monoclinic AlGaN$_2$ (P2/m) was studied in PBEsol, where its mean Ga-site bond distance (CN = 6) equals 2.089 Å.

Within r2SCAN, tetragonal BaCa$_2$RhSr (P4/mmm) is found to have a distance between the nearest calcium and rhodium atoms of 2.87 Å, a distance between the nearest strontium and rhodium atoms of 2.98 Å and a distance between the nearest barium and strontium atoms of 4.06 Å.

tetragonal InLa$_2$Sc (P4/mmm) was studied in r2SCAN, where its occupation n_5s per In atom equals 1.2, its centroid of the occupied In 5s PDOS (E$_F$ = 0) equals -5.31 eV, its occupation n_5p per In atom equals 2.4 and its centroid of the occupied In 5p PDOS (E$_F$ = 0) equals -1.36 eV.

A Zr-on-K antisite in rhombohedral B$_2$K$_2$O$_6$Zr (R$\bar{3}$m) was studied in r2SCAN with HSE06 band edges, where its trap level E$_t$ − E$_v$ (3+/2+) equals 2.56 eV, its trap depth E$_c$ − E$_t$ (3+/2+) equals 2.74 eV, its trap level E$_t$ − E$_v$ (2+/+) equals 3.49 eV, its trap depth E$_c$ − E$_t$ (2+/+) equals 1.81 eV, its trap level E$_t$ − E$_v$ (+/0) equals 4.22 eV and its trap depth E$_c$ − E$_t$ (+/0) equals 1.08 eV.

Within r2SCAN with HSE06 band edges, a F substitutional on O in rhombohedral O$_{25}$P$_6$Si$_5$ (R$\bar{3}$) (Wyck. 18f, x/a = 0.06, y/b = 0.21, z/c = 0.96) is found to have an E$_{ZPL}$ (hole capture, initial charge -1) of 4.37 eV, a Franck–Condon shift for hole capture at charge -1 of 1.78 eV, an average phonon energy for hole capture in charge state -1 of 78 meV, a lower bound on the HR factor for hole capture at charge -1 of 22.9, a classical hole capture barrier (q = -1) of 0.94 eV and a PL band maximum ħω_max for radiative capture of a VBM hole in charge state -1 of 2.59 eV.

Within r2SCAN+SOC, C10H10N4O (P-1) is found to have an energy separation of the spin-split valence bands of 0.00 meV, a valence-band spin-splitting constant of 0.00 eV Å, a conduction band spin-splitting energy of 0.00 meV and a conduction-band spin-splitting coefficient α of 0.00 eV Å.

Li4GeS4 (Pnma) was studied in r2SCAN, where its highest infrared-active longitudinal optical mode frequency equals 487 cm⁻¹.

CoAlO3 (R-3) (using the TiAlO3 cell parameters) was studied in SOGGA, where its calculated band-gap energy equals 0.88 eV.

Within r2SCAN, tetragonal FK$_3$O$_4$Se (I4/mcm) (remark: without LO-TO splitting) is found to have a highest Γ-point phonon frequency of 887 cm⁻¹.

Within r2SCAN, Chevrel-type CdMo$_6$S$_8$ is found to have an imaginary part of the dielectric constant due to interband transitions at 3 eV of 14 and an imaginary part of the dielectric constant due to interband transitions at 5 eV of 9.5.

cubic La$_3$O$_{12}$Sc$_5$ (Ia$\bar{3}$d) was studied in r2SCAN, where its bandgap pressure coefficient α$_P$ equals -4.1 meV/GPa, its calculated volume deformation potential of the band gap a$_V$ equals 0.55 eV, its calculated direct-gap volume deformation potential a$_V$ equals 0.55 eV and its modulus of hydrostatic compression equals 135 GPa.

Within r2SCAN, tetragonal HfNbRh$_6$ (P4/mmm) is found to have a C11 of 470 GPa, a C12 of 114 GPa, a C13 of 186 GPa, a C33 of 402 GPa, a C44 of 181 GPa and a C66 of 106 GPa.